Calculated properties

Formula, Space group, Theory, Result
KGa₂SbSe₂, "P4̄m2, no. 115", r²SCAN+rVV10, unit cell volume 163.4 Å³; number of formula units Z 1
SrO₂, "C2, no. 5", r²SCAN, unit cell volume (Z = 6) 276.8 Å³